First-principles data

Q: What does PBEsol give for cubic K2TeBr6?
A: The cell volume is 1200 Å³, the number of atoms in the cell is 36 and the volume per atom is 33.33 Å³.

Q: What does r2SCAN+U give for LiGe2MoO6 in C2/c, No. 15?
A: The volume of the conventional unit cell (40 atoms) is 462.4 Å³.

Q: What does PBEsol give for NbRh in P2/m, No. 10?
A: The conventional cell volume is 92.20 Å³, the number of atoms in the cell is 6 and the volume per atom is 15.37 Å³.

Q: What does HSE06+D3 give for beta-TeO2?
A: The volume of the conventional unit cell (24 atoms) is 376.6 Å³.

Q: What does SevenNet-l3i5 (machine-learned potential) give for Sr2PtO2F2 in I4/mmm, No. 139?
A: The unit cell volume is 219.4 Å³ and the number of atoms in the cell is 14.

Task: estimate the r2SCAN result for CaLa3Bi3Te in P4/mmm, No. 123.
Answer: cell volume (8 atoms) 288.8 Å³ and volume per atom 36.10 Å³

Q: What does r2SCAN+D3(BJ) give for PbHgBr2I2 in C2/m?
A: The unit cell volume is 434.8 Å³ and the number of formula units Z is 2.

Q: What does r2SCAN+U give for La4CoO8 in C2/c, No. 15?
A: The cell volume is 725.9 Å³ and the number of atoms in the cell is 52.

Task: estimate the SevenNet-0 (machine-learned potential) result for VNbO4 in Cmmm, No. 65.
Answer: conventional cell volume 140.6 Å³ and number of atoms in the cell 12

Task: estimate the PBEsol result for Co5CuSn2 in Pmm2, No. 25.
Answer: unit cell volume (8 atoms) 100.4 Å³

Q: What does r2SCAN give for Y2SnSe in R-3m, No. 166?
A: The unit cell volume (hexagonal axes, Z = 3) is 328.3 Å³.

Q: What does PBEsol give for Pb3Zn2Te5 in R-3m, No. 166?
A: The unit cell volume (hexagonal axes, 30 atoms) is 863.2 Å³.